DFT results

| Compound | Symmetry | System | Theory | Remark | Result |
|---|---|---|---|---|---|
| Na3ErSc2Se6 | C2/m | - | r²SCAN | - | nearest neighbours (Sc–Se) 2.73 Å; nearest neighbours (Er–Se) 2.82 Å; nearest neighbours (Na–Se) 2.94 Å |
| ordered Ta$_{0.5}$Nb$_{0.5}$N | Pmm2, No. 25 | - | GGA-PBEsol | without LO-TO splitting | highest zone-center phonon 588 cm-1 |
| Sr$_{2}$AuO$_{2}$F | R$\bar{3}$m, No. 166 | - | r²SCAN | - | elastic constant (C11) 91.2 GPa; elastic constant (C12) 67.9 GPa; elastic constant (C13) 46.2 GPa; elastic constant (C33) 54.9 GPa; elastic constant (C44) 13.7 GPa; elastic constant (C14) -2.1 GPa |
| monoclinic O₄RuSb | P2₁/c | - | r²SCAN | - | bulk modulus 228 GPa |
| Cs$_{4}$PbGe$_{3}$Br$_{12}$ | Im$\bar{3}$m, No. 229 | - | r2SCAN+rVV10 | - | energy above hull 22 meV/atom; cohesive energy 3.09 eV/atom; density 4.54 g/cm³; formation energy with spin-orbit coupling -1.266 eV/atom |
| Ca$_{6}$HfO$_{8}$ | Fm$\bar{3}$m, No. 225 | - | r²SCAN | - | strongest Raman line 341 cm-1; strongest Raman line percent of area 52; strongest Raman line efficiency 17 ×10⁻⁹ per cm per sr; total Raman efficiency 32 ×10⁻⁹ per cm per sr; mean electronic permittivity 3.39 |
| SrYScTe$_{4}$ | P2/m, No. 10 | (001) in-plane biaxial strain of +2.4%, no out-of-plane cell relaxation | PET-OMAD-S (machine-learned potential) | - | lowest optical phonon at the zone centre (negative if imaginary) 46.38 cm⁻¹ |
| Ba2Co(OH)6 | P21/c | - | r2SCAN+U | - | isochoric specific heat at 298 K 0.556 J/(g K) |